Ca2SnO4 (Pbam, #55), biaxial ε∥ = +1%, (100) plane
functional: hybrid DFT (HSE06)
longest distance from Sn to its first shell of neighbours: 2.149 Å
strain normal to the (100) plane: -0.566 %

Pb2Sn2S3Te (Pmm2), -2.4% uniaxial strain along [100]
functional: DFT (r2SCAN)
longest distance from Sn to its first shell of neighbours: 3.318 Å
mean transverse strain: 0.865 %